Calculated properties

amorphous As20Ge9Se40Te31 was studied in r²SCAN with HSE06's shift (remark: a learned potential made the glass), where its index of refraction at 1550 nm equals 3.244.

amorphous Ge<sub>0.34</sub>Se<sub>0.31</sub>As<sub>0.26</sub>Te<sub>0.09</sub> was studied in r²SCAN with HSE06's shift (remark: a learned potential made the glass), where its index of refraction at 1550 nm equals 3.737.

amorphous Te<sub>0.7</sub>Ge<sub>0.23</sub>Ag<sub>0.07</sub> was studied in r²SCAN with HSE06's shift (remark: a learned potential made the glass), where its index of refraction at 1550 nm equals 4.924.